formula & symmetry & theory & result \\
\hline
Fe6CoPt & R-3m & r²SCAN & CIELAB lightness L* 80; CIE a* -1; CIELAB b* 2; CIE 1976 a,b chroma 2 \\
Mg$_2$Ni$_2$Ga & Immm & r²SCAN & plasma frequency 5.97 eV; RMS Fermi velocity 6.88 ×10⁵ m/s; ρλ 10.0 ×10⁻¹⁶ Ω m²; ħω_p,min 4.59 eV; largest principal plasma frequency 7.55 eV; resistivity–mean free path product along the best axis 6.68 ×10⁻¹⁶ Ω m² \\